Calculated properties

When a-ZrO2–HfO2–TiO2–La2O3 (40.8 mol% ZrO2, 36.6 mol% HfO2, 17.8 mol% TiO2, 4.7 mol% La2O3) is calculated with r2SCAN+rVV10 (remark: a learned potential made the glass), the vibrational entropy at 300 K is 2.37 k_B per atom and the zero-point energy is 67.8 meV per atom.